[DFT-r2SCAN] Ta2NbW5 intermetallic (space group I4/mmm, #139): states at Fermi level with spin-orbit coupling = 0.40 per eV per atom, cohesive energy with spin-orbit coupling = 7.51 eV/atom
[DFT-r2SCAN] Pt3Cd2Ga intermetallic (space group R-3m, #166): states at Fermi level with spin-orbit coupling = 0.23 per eV per atom
[DFT-r2SCAN] francium sodium mercury fluoride FrNa4Hg3F12 (space group Im-3, #204): states at Fermi level with spin-orbit coupling = 0.75 per eV per atom
[DFT-r2SCAN] tantalum molybdenum carbide TaMoC (space group P4/nmm, #129): states at Fermi level with spin-orbit coupling = 0.56 per eV per atom
[r²SCAN+rVV10] palladium vanadium telluride PdV2Te4 (space group I4_1/amd, #141): states at Fermi level with spin-orbit coupling = 0.40 per eV per atom
[DFT-r2SCAN] palladium platinum germanide Pd3PtGe4 (space group Pm, #6): states at Fermi level with spin-orbit coupling = 0.27 per eV per atom
[DFT-r2SCAN] Ir2ZnGe (space group P4/mmm): states at Fermi level with spin-orbit coupling = 0.31 per eV per atom
[DFT-r2SCAN] Li7Sn3 intermetallic (space group P2_1/m, #11): states at Fermi level with spin-orbit coupling = 0.16 per eV per atom
[DFT-r2SCAN] Mg2Ag4Au3 intermetallic (space group C2/m, #12): states at Fermi level with spin-orbit coupling = 0.26 per eV per atom
[r²SCAN+rVV10] Cr1 I1 Te1 (space group Pmmn, #59): states at Fermi level with spin-orbit coupling = 0.20 per eV per atom
[DFT-r2SCAN] ZrTa2Mo intermetallic (space group Immm, #71): states at Fermi level with spin-orbit coupling = 0.99 per eV per atom
[DFT-r2SCAN] La3Pt4Cu2 intermetallic (space group C2/m, #12): states at Fermi level with spin-orbit coupling = 0.47 per eV per atom, cohesive energy with spin-orbit coupling = 5.33 eV/atom
[DFT-r2SCAN] gallium hafnium sulfide GaHf4S8 (space group F-43m, #216): states at Fermi level with spin-orbit coupling = 0.41 per eV per atom
[DFT-r2SCAN] rhodium telluride Rh3Te4 (space group Fd-3m, #227): states at Fermi level with spin-orbit coupling = 0.65 per eV per atom
[DFT-r2SCAN] thorium chromium silicide ThCr2Si2 (space group I4/mmm, #139): states at Fermi level with spin-orbit coupling = 0.33 per eV per atom
[DFT-r2SCAN] Mg4PtZn2 intermetallic (space group R-3m, #166): states at Fermi level with spin-orbit coupling = 0.27 per eV per atom, cohesive energy with spin-orbit coupling = 2.44 eV/atom
[DFT-r2SCAN] Ta2VPt3 intermetallic (space group Pmma, #51): states at Fermi level with spin-orbit coupling = 0.50 per eV per atom, cohesive energy with spin-orbit coupling = 6.54 eV/atom
[r²SCAN+rVV10] gold bismuth selenide AuBi2Se (space group R-3m, #166): states at Fermi level with spin-orbit coupling = 0.54 per eV per atom
[DFT-r2SCAN] Pd3Pt4Zn2 intermetallic (space group C2/m, #12): states at Fermi level with spin-orbit coupling = 0.78 per eV per atom
[DFT-r2SCAN] Hf2TlC MAX phase: states at Fermi level with spin-orbit coupling = 0.24 per eV per atom
[DFT-r2SCAN] calcium gold zinc phosphide Ca2AuZn2P3 (space group P6_3/mmc, #194): states at Fermi level with spin-orbit coupling = 0.04 per eV per atom
[DFT-r2SCAN] SrAgAuZn intermetallic (space group R3m, #160): states at Fermi level with spin-orbit coupling = 0.39 per eV per atom
[DFT-r2SCAN] lanthanum titanium iridium phosphide La2TiIr4P3 (space group P-4m2, #115): states at Fermi level with spin-orbit coupling = 0.47 per eV per atom, cohesive energy with spin-orbit coupling = 5.89 eV/atom
[DFT-r2SCAN] Co2Pd8Pt intermetallic (space group C2/m, #12): states at Fermi level with spin-orbit coupling = 0.93 per eV per atom
[DFT-r2SCAN] Bi1 O7 P2 (space group P2_1/c, #14): states at Fermi level with spin-orbit coupling = 0.19 per eV per atom
[DFT-r2SCAN] Ca2Au2InGa3 intermetallic (space group Cm, #8): states at Fermi level with spin-orbit coupling = 0.27 per eV per atom
[r²SCAN+rVV10] At4 Ba4 Te1 (space group C2/m, #12): states at Fermi level with spin-orbit coupling = 0.48 per eV per atom
[DFT-r2SCAN] gold chromium selenide AuCr2Se4 (space group Fd-3m, #227): states at Fermi level with spin-orbit coupling = 0.38 per eV per atom
[DFT-r2SCAN] Au4In3Sn intermetallic (space group I4/mmm, #139): states at Fermi level with spin-orbit coupling = 0.37 per eV per atom
[DFT-r2SCAN] TbPtIn intermetallic (space group P-62m, #189): states at Fermi level with spin-orbit coupling = 0.75 per eV per atom
[DFT-r2SCAN] ScNiIr2 intermetallic (space group P4/mmm, #123): states at Fermi level with spin-orbit coupling = 0.74 per eV per atom, cohesive energy with spin-orbit coupling = 5.90 eV/atom
[DFT-r2SCAN] barium bismuth oxide Ba2Bi2O5 (space group P4/mmm, #123): states at Fermi level with spin-orbit coupling = 0.06 per eV per atom